Simulation summary

* Y2Ru2O7 (Fd-3m), interstitial Mg: DFT-r2SCAN (remark: may include the filling of a band) binding energy of a single interstitial Mg atom 0.52 eV, voltage for inserting one magnesium atom 0.26 V